{"compound": "TlCs₂AsF₆", "space_group": "Fm3̄m", "method": "HSE06", "calculated Eg (direct) [eV]": 3.48, "calculated band gap with SOC [eV]": 2.90, "calculated direct gap Eg,dir with spin-orbit coupling included [eV]": 2.90}
{"compound": "Er₃Si₅ on top of GaP(001)", "method": "r2SCAN with HSE06 band edges", "remark": "this method failed a lab check: a barrier's change between two contacts on one III–V crystal; this method failed a lab check: a barrier's change between two nitrides or other such compounds on Si or Ge; 4f levels left out", "Schottky barrier height for electrons [eV]": 0.701, "Schottky barrier height for holes [eV]": 1.53}
{"compound": "Hf₃ScN₄", "space_group": "Pm3̄m", "method": "r2SCAN", "scandium 3d occupation number per atom": 1.6, "normalized first moment of the occupied Sc 3d projected density of states about EF [eV]": -4.32, "hafnium 5d occupation number per atom": 2.4, "normalized first moment of the occupied Hf 5d projected density of states about EF [eV]": -4.81, "nitrogen 2p occupation number per atom": 4.2, "normalized first moment of the occupied N 2p projected density of states about EF [eV]": -5.59}
{"compound": "ordered ReS₀.₅Te₁.₅", "space_group": "P1̄", "system": "nanosheet, thickness 1 layer", "method": "PET-OMAD-S+D3(BJ) (machine-learned potential)", "energy of cleavage [J/m2]": 0.88}
{"compound": "Fr2ScTlBr6", "space_group": "Fm-3m", "system": "Cl substituting for Br, 1 in 24", "method": "HSE06", "lattice constant a [Å]": 11.72, "avg. dopant–NN distance [Å]": 2.468, "ΔV_atom/V_atom [%]": -0.460}
{"compound": "P6/mmm ThIr5(10-10) on R-3m CdCN2(01-12)", "method": "r2SCAN+rVV10 with HSE06 band edges", "remark": "this method failed a lab check: a barrier's change between two metals on one substrate", "Schottky barrier height for electrons [eV]": 1.52, "Schottky barrier height for holes [eV]": 2.08}
{"compound": "Ni₁₂GeB₅", "space_group": "Immm", "method": "r2SCAN", "unscreened plasma energy of the conduction electrons [eV]": 2.80, "minimum principal-axis bare plasma energy ħω_p,min [eV]": 2.58, "ħω of the lowest plasmon [eV]": 21.44, "−ε1/ε2 at 633 nm": 0.33, "solar absorptance at zero transmittance [%]": 36, "luminous transmittance of a 10 nm thick film [%]": 24}
{"compound": "ErDyCs₂Se₄", "space_group": "P3̄m1", "method": "r2SCAN+rVV10", "shortest Er–Se distance [Å]": 2.86, "shortest Dy–Se distance [Å]": 2.87, "shortest Cs–Se distance [Å]": 3.55}
{"compound": "CeSr₂LiSe₄", "space_group": "P2/m", "method": "r2SCAN+rVV10", "E_hull [meV atom⁻¹]": 50, "cohesive energy of the solid [eV per atom]": 4.69, "mass density [g/cm3]": 4.73}
{"compound": "Pu₂YK₃Se₆", "space_group": "C2/m", "method": "r2SCAN+rVV10", "volume per atom [Å3/atom]": 29.5}
{"compound": "Cu₁₁NiCa", "space_group": "C2/m", "method": "r2SCAN", "enthalpy of formation [eV per atom]": -0.03}
{"compound": "defect stannite In₂HgTe₄", "method": "r2SCAN+rVV10, corrected for spin-orbit coupling", "enthalpy of formation [eV per atom]": -0.38}
{"compound": "AuNa₃O", "space_group": "Pm3̄m", "method": "r2SCAN shifted to the HSE06 gap", "static refractive index n(0)": 2.38, "high-frequency dielectric constant": 5.64, "real refractive index (589 nm)": 2.93, "threshold energy for direct absorption of 1 per micrometer [eV]": 1.82, "calculated absorption threshold measured from the band-gap energy [eV]": 0.01, "threshold energy for direct absorption of 10 per micrometer [eV]": 2.20}
{"compound": "A-lanthanum oxide", "system": "substitutional C impurity at the La site", "method": "PBE0", "remark": "C_La(-5) may not be converged; C_La can rearrange into a lower defect; the host may rearrange around C_La(-5); the host may rearrange around C_La(-4)", "(−5/−4) defect level above the top of the valence band [eV]": 4.80}
{"compound": "UMnBaKO₆", "space_group": "P4/nmm", "method": "r2SCAN", "volume per atom [Å3/atom]": 14.3}
{"compound": "ordered BCl₀.₅Br₂.₅", "space_group": "Pm", "system": "external pressure of 4 GPa", "method": "HSE06+D3", "first-shell Cl bond distance (max.) [Å]": 1.721, "volumetric change [%]": -29.07}